DFT results

compound, symmetry, case, lab value, theory, remark, result
TaPt8, I4/mmm, uniaxial strain ∥ [100]: +0.8%, -, PBEsol, -, lowest q = 0 optical phonon frequency ν_opt (minus sign if imaginary) 88.07 cm-1
CuSnAsSe3, P21/m, -, -, r2SCAN, -, electric field gradient (EFG) V_zz at copper nuclei -2.33 ×10²¹ V/m²; (V_xx − V_yy)/V_zz at the Cu site 0.47; Cu quadrupolar coupling magnitude 12.4 MHz; frequency of the uppermost Cu NQR line 6.43 MHz; electric field gradient (EFG) V_zz at tin nuclei 7.06 ×10²¹ V/m²; (V_xx − V_yy)/V_zz at the Sn site 0.31
SrH4O2Cl2, C2/c, -, -, r²SCAN+D3(BJ), -, unit-cell edge length a 11.68 Å; b-axis length 6.368 Å; unit-cell parameter c 6.633 Å
V2WS6, C2/m, -, -, r²SCAN+rVV10, -, plasma frequency 0.98 eV; rms Fermi velocity ⟨v_F²⟩^(1/2) 1.78 ×10⁵ m/s; ρ_0λ product 102 ×10⁻¹⁶ Ω m²; minimum plasma frequency 0.46 eV; maximum plasma frequency 1.42 eV; product of bulk resistivity and mean free path (ρ_0λ) along the optimal axis 52.2 ×10⁻¹⁶ Ω m²
CuAu-ordered Ga0.5Al0.5As, P-4m2, -, "Ga0.5Al0.5As (alloy, F-43m): thermal conductivity = 11 W/(m K) (alloy)", r2SCAN, -, lowest q = 0 optical phonon frequency ν_opt (minus sign if imaginary) 89.77 cm-1; directionally averaged lattice thermal conductivity κ_L at 300 K 44.16 W m⁻¹ K⁻¹; lattice thermal conductivity perpendicular to the c axis at 300 K 45.87 W m⁻¹ K⁻¹; lattice thermal conductivity κ_L along c at 300 K 40.75 W m⁻¹ K⁻¹; orientation-averaged phonon thermal conductivity at 300 K for isotopically pure material 45.03 W m⁻¹ K⁻¹
Ti2MoAl, P4/mmm, "(110) surface plane, 13.7 Å thin film", -, PBEsol, -, "near-Fermi-level density of states (DOS, window half-width ≈ 0.2 eV) 0.957 states/eV per atom"
Fm-3m TaC(100) on P6/mmm HfB2(0001), -, -, -, r²SCAN+rVV10, -, work of separation (WoS) 3.93 J m-2; shortest interfacial contact distance 2.31 Å; contact potential difference Φ(film) − Φ(substrate) -1.15 eV
TaNiRuZn, F-43m, -, -, r2SCAN, -, binding energy per atom relative to free atoms (SOC included) 5.20 eV/atom
V5Ni4Pt, P4/mmm, -, -, r2SCAN, -, 3d-projected electron count per V site in the occupied bands 4.0; E_F-referenced center of mass of the occupied V 3d partial DOS -1.89 eV; 3d-projected electron count per Ni site in the occupied bands 8.8; E_F-referenced center of mass of the occupied Ni 3d partial DOS -2.46 eV; 5d-projected electron count per Pt site in the occupied bands 8.8; E_F-referenced center of mass of the occupied Pt 5d partial DOS -4.48 eV
Ti2Ga2Al, P4/m, -, -, r2SCAN, -, electric field gradient (EFG) V_zz at titanium nuclei 2.57 ×10²¹ V/m²; (V_xx − V_yy)/V_zz at the Ti site 0.71; Ti quadrupolar coupling magnitude 15.3 MHz; frequency of the uppermost Ti NQR line 3.11 MHz; electric field gradient (EFG) V_zz at gallium nuclei -7.20 ×10²¹ V/m²; (V_xx − V_yy)/V_zz at the Ga site 0.77
Pb2TbUS6, R3, -, -, HSE06, 4f levels left out, calculated VBM–CBM gap 2.18 eV
Pu2Au2In, P4/mbm, -, -, PET-OMat-S (machine-learned potential), not the ground state, lowest q = 0 optical phonon frequency ν_opt (minus sign if imaginary) 37.93 cm-1
SrLaMg10, Pmmm, -, -, r2SCAN, -, mean Bader charge on strontium atoms 1.27 e; mean Bader charge on lanthanum atoms 1.11 e
Na2MnZr2Te6, C2/m, -, -, r²SCAN+rVV10, -, average electron effective mass 0.83 m₀
CsZnBP2O8, P-1, -, -, r2SCAN, -, compression modulus 35 GPa
LaCeAg2O2Te2, P4mm, -, -, r2SCAN, -, calculated lowest direct bandgap 0.87 eV
NiRhPd2, P4/mmm, -, -, r2SCAN, -, m(Ni) 1.04 μB; m(Rh) 1.09 μB; m(Pd) 0.42 μB
Ag3TaS4, P-43m, vacant S site, -, r²SCAN+rVV10 with HSE06 band edges, -, "ZPL energy for hole capture by the -1 charge state 2.56 eV; Franck–Condon shift for hole capture at charge -1 0.24 eV; mean phonon energy of the q → q + 1 hole-capture transition with q = -1 26 meV; free-to-bound emission peak (radiative hole capture, initial q = -1) 2.32 eV; FWHM at 300 K of the luminescence from hole capture by a centre of charge -1 0.28 eV"
Ba2YAlS5, Cmc21, -, -, r²SCAN+rVV10, -, shear modulus 25.0 GPa; Young's modulus E 63.8 GPa; negative ratio of transverse to axial strain 0.27; volumetric mass density 3.91 g/cm3; bulk modulus of elasticity 46.3 GPa; universal anisotropy index A^U 0.89
La4CAs, C2/c, -, -, r2SCAN, -, La-5d N(E_F) per eV per La atom 0.87; La-4f N(E_F) per eV per La atom 0.067; C-2p N(E_F) per eV per C atom 0.14; As-4s N(E_F) per eV per As atom 0.013; As-4p N(E_F) per eV per As atom 0.10
PbAm3I8, P3m1, -, -, r²SCAN+rVV10, -, in-plane electron effective mass m*_ab 0.30 m₀
Cs2TlAg3Cl6, P4/mmm, -, -, r²SCAN+rVV10, -, shortest Ag–Cl bond length 2.31 Å; shortest Tl–Cl bond length 3.22 Å; shortest Cs–Cl bond length 3.44 Å
CuAlF6, P-3, -, -, r2SCAN, doubtful, net magnetization 0.08 μB/atom
CsAgZrS3, P21/m, -, -, r²SCAN+rVV10 shifted to the HSE06 gap, -, calculated absorption onset relative to the band gap 0.69 eV; direct absorption onset at α = 10 μm⁻¹ 2.99 eV; α_direct at λ = 589 nm 0.61 per μm; limiting efficiency of a 0.5-micrometre-thick solar cell based on the direct absorption spectrum 14.6 %
I4/mmm WSi2(110) on P-3m1 La2O3(0001), -, -, -, r²SCAN+rVV10, this method failed a lab check: work of separation, work of separation (WoS) 1.15 J m-2
C7H3Cl2NO4, P-1, -, -, r²SCAN+rVV10, -, 2p-projected electron count per N site in the occupied bands 1.8; N 2p-band center vs. VBM (occupied states) -7.73 eV; 3p-projected electron count per Cl site in the occupied bands 5.0; Cl 3p-band center vs. VBM (occupied states) -2.76 eV
LaWB4, Pbam, (010) surface plane, -, r2SCAN, -, WF 3.38 eV
Mg2P2Se6, R-3, for T = 600 K, -, r²SCAN+rVV10, -, median speed of heat-carrying phonons along the highest-κ direction 2.1 km s⁻¹; median relaxation time τ of the heat carriers in the direction of maximum thermal conductivity 7.9 ps
MnNb2O6, Pbcn, -, -, r²SCAN+rVV10, -, "maximum local magnetic moment 4.09 μB; magnetization 0.00 T; lowest energy among non-FM spin configurations, referenced to FM -3 meV per magnetic atom"
Sn3PS4Cl3, R3, -, -, r²SCAN+rVV10, -, energy above the convex hull 89 meV per atom; crystal binding energy relative to isolated atoms 3.42 eV/atom; volumetric mass density 3.17 g/cm3; formation enthalpy with spin-orbit coupling -0.668 eV/atom
BeTe, F-43m, +1.5% biaxial strain in the (111) plane, "unstrained BeTe (zinc blende, F-43m): band gap = 2.8 eV (300 K, indirect, optical reflection)", DD-PBE0, -, calculated VBM–CBM gap 2.69 eV
C10H11NO2S, P-1, -, -, r²SCAN + spin-orbit coupling, -, spin splitting ΔE_VB 0.00 meV; spin-splitting parameter α of the valence band 0.00 eV Å; spin splitting Δ_CB 0.00 meV; k-linear conduction-band spin-splitting coefficient 0.00 eV Å